Fe₂BaO₄ (No. 36)
functional: r2SCAN+U
unit cell volume (Z = 8): 872.5 Å³

AuRbF₆ (No. 148)
functional: vdW-DF-C09
volume of the conventional unit cell (hexagonal axes): 363.7 Å³
number of atoms in the cell: 24
volume per atom: 15.16 Å³

ZrNbVGe6 (P2)
functional: r²SCAN
volume of the unit cell (Z = 1): 146.2 Å³

BiGa₄Nb₄Sb₃ (No. 107)
functional: r²SCAN
unit-cell volume (Z = 2): 470.2 Å³

SnCl2F (I4/mmm)
functional: PET-OMat-S+D3(BJ) (machine-learned potential)
unit cell volume: 478.5 Å³
number of atoms in the cell: 16
volume per atom: 29.91 Å³

In₃₁RhSb₃₂ (No. 215)
functional: r2SCAN+rVV10
volume of the unit cell (Z = 1): 2198 Å³

TiSiC₂ (No. 186)
functional: PBE
volume of the conventional unit cell: 94.57 Å³
number of formula units Z: 2
volume per atom: 11.82 Å³

L12-ordered AgCu₃
functional: EAM (force field)
unit-cell volume (Z = 1): 54.16 Å³

TaFeO₄ (No. 13)
functional: HSE06
conventional cell volume (Z = 2): 130.6 Å³

Mn2SnTe4 (Cmmm)
functional: HSE06
remark: not the ground state
unit cell volume (14 atoms): 405.1 Å³
volume per atom: 28.94 Å³

Ga₂In₂P₃Sb (No. 35)
functional: PBEsol
cell volume V: 394.9 Å³
number of formula units Z: 2
volume per atom: 24.68 Å³

TaSe₂ (No. 166)
functional: r2SCAN+D3(BJ)
cell volume (hexagonal axes): 399.3 Å³
number of atoms in the cell: 18